Simulation summary

With r2SCAN+U+rVV10, we obtain for the (100) surface of Cs2MnBr4 (Pnma) (ending in Cs over 2 Br, Br, Mn and Cs) an energy of occupied surface states above the valence band maximum of 0.64 eV and an isotropic surface stress f (tensile positive) of 0.0 N/m.

Calculations on the hexagonal Mg3ReH7 (21-30) surface (No. 194) (top layer half a layer of H, then 2 H (out of Mg2H3), Mg2H (out of Mg2H3), half a layer of H and Mg2Re2) with r2SCAN yield an energy of occupied surface states above the valence band maximum of 0.49 eV and an isotropic surface stress f (tensile positive) of 0.4 N/m.

With r2SCAN, we obtain for the monoclinic Ba2Cu2ThS5 (100) surface (No. 12) (top layer Ba, then S) an energy of occupied surface states above the valence band maximum of 0.16 eV and an isotropic surface stress f (tensile positive) of 0.0 N/m.

With r2SCAN, we obtain for the xenotime-type LuAsO4 (101) surface (top layer Lu, then 2 O) an energy of occupied surface states above the valence band maximum of 0.45 eV and an isotropic surface stress f (tensile positive) of 0.3 N/m.